[r2SCAN] Zr2Au6Al intermetallic (C2/m): average interband contribution to Im(ε) in the 800–2500 nm range = 31